Simulation summary

an independent-particle absorption spectrum (r2SCAN, shifted to G0W0's gap) predicts that FeSr$_{2}$H$_{6}$ (space group Fm-3m, #225) (gap: G0W0, wavelength: 589, thickness: 500) (remark: on G0W0's gap) has an absorption coefficient at 589 nm of 0.00 per μm, a limiting solar efficiency of a film 500 nm thick of 1.8 %, a refractive index at 589 nm of 2.03, a birefringence at 589 nm of 0.000 and a Abbe number of 24.3.
an independent-particle absorption spectrum (r2SCAN, shifted to HSE06's gap) gives schiavinatoite (NbBO$_{4}$) an absorption coefficient at 589 nm of 0.00 per μm, a birefringence at 589 nm of 0.068 and a calculated height of the onset of absorption above the band gap of 0.21 eV.
r2SCAN+rVV10 with independent particles and HSE06's gap gives Cs2Ge2S5 (space group C2/c) an absorption coefficient at 589 nm of 0.00 per μm.